Calculated properties

| Compound | Symmetry | Functional | Result |
|---|---|---|---|
| ScSmSe$_{3}$ | Cmcm, #63 | HSE | cell volume (Z = 4) 481.8 Å³ |
| UTa4C2N3 | No. 186 | r²SCAN | cell volume (Z = 2) 230.0 Å³ |